First-principles data

Task: estimate the hybrid DFT (HSE06) result for Sb<sub>6</sub>WO<sub>12</sub> (R-3).
Answer: cell volume (hexagonal axes, 57 atoms) 970.6 Å³

Task: estimate the DFT (r2SCAN) result for Sr<sub>32</sub>Se<sub>31</sub> (Pm-3m).
Answer: cell volume (Z = 1) 1973 Å³

Q: What does DFT (PBEsol) give for Zr2SnC MAX phase (P63/mmc)?
A: The cell volume is 140.7 Å³ and the number of formula units Z is 2.

Task: estimate the DFT (r2SCAN) result for WTiMo2C4 (Pmm2).
Answer: cell volume 83.73 Å³, number of atoms in the cell 8 and volume per atom 10.47 Å³

Task: estimate the PBE+U result for Gd2SmPb3Ge2 (Cmcm).
Answer: cell volume (32 atoms) 852.2 Å³ and volume per atom 26.63 Å³

Q: What does DFT (PBEsol) give for TiB<sub>12</sub> (Fm-3m)?
A: The cell volume is 391.5 Å³ and the number of formula units Z is 4.

Task: estimate the PET-OMat-S (machine-learned potential) result for V4NbC5 (I4/mmm).
Answer: cell volume (20 atoms) 191.9 Å³

Task: estimate the r2SCAN+D3(BJ) result for Ir<sub>2</sub>CuZn<sub>3</sub> (P2/m).
Answer: cell volume (Z = 1) 78.18 Å³

Q: What does r2SCAN+rVV10 give for SnZn<sub>4</sub>SSe<sub>4</sub> (R3m)?
A: The cell volume (hexagonal axes, 30 atoms) is 586.5 Å³ and the volume per atom is 19.55 Å³.

Q: What does DFT (r2SCAN) give for YTiIrO<sub>6</sub> (C2/c)?
A: The cell volume is 442.1 Å³, the number of formula units Z is 4 and the volume per atom is 12.28 Å³.

Task: estimate the MACE-MPA-0 (machine-learned potential) result for LuIr<sub>3</sub>B<sub>2</sub> (P6/mmm).
Answer: cell volume (6 atoms) 79.77 Å³

Task: estimate the MACE-MPA-0 (machine-learned potential) result for AlSnSe<sub>2</sub> (I4/mcm).
Answer: cell volume 423.9 Å³ and number of formula units Z 4

Task: estimate the DFT (r2SCAN) result for NbCu<sub>3</sub>Pb<sub>10</sub> (I4/m).
Answer: cell volume (56 atoms) 1410 Å³

Task: estimate the DFT (r2SCAN) result for Mn<sub>2</sub>GaC (R-3m).
Answer: cell volume (hexagonal axes, Z = 3) 135.7 Å³

Task: estimate the DFT (LDA) result for CaAuAs (Amm2).
Answer: cell volume 129.6 Å³ and number of atoms in the cell 6

Q: What does SevenNet-l3i5 (machine-learned potential) give for In4AlGaPAs5 (Cm)?
A: The cell volume is 649.2 Å³ and the number of formula units Z is 2.

Task: estimate the HSEsol result for L21 Co<sub>2</sub>MnGe.
Answer: cell volume 181.0 Å³, number of formula units Z 4 and volume per atom 11.31 Å³

Task: estimate the DFT (r2SCAN) result for Rb<sub>7</sub>InBr<sub>4</sub>F<sub>4</sub> (R3m).
Answer: cell volume (hexagonal axes) 1464 Å³ and number of atoms in the cell 48

Task: estimate the DFT (r2SCAN) result for Zn<sub>2</sub>SiGePAs<sub>3</sub> (P1).
Answer: cell volume 170.4 Å³ and number of formula units Z 1

Q: What does DFT (r2SCAN) give for Ti<sub>2</sub>Ta<sub>2</sub>Rh (I4/mmm)?
A: The cell volume (10 atoms) is 163.7 Å³ and the volume per atom is 16.37 Å³.

Task: estimate the DFT (r2SCAN) result for Ca<sub>2</sub>MgCu<sub>2</sub> (C2/c).
Answer: cell volume (20 atoms) 461.2 Å³ and volume per atom 23.06 Å³

Q: What does HSEsol give for Pt<sub>2</sub>CuLi (Fm-3m)?
A: The cell volume is 203.9 Å³, the number of atoms in the cell is 16 and the volume per atom is 12.74 Å³.

Task: estimate the DFT (PBEsol) result for NaAuC<sub>2</sub> (P4/mmm).
Answer: cell volume 71.92 Å³ and number of atoms in the cell 4

Q: What does DFT (PBEsol) give for MgZnSeTe (R3m)?
A: The cell volume (hexagonal axes, 12 atoms) is 262.3 Å³ and the volume per atom is 21.86 Å³.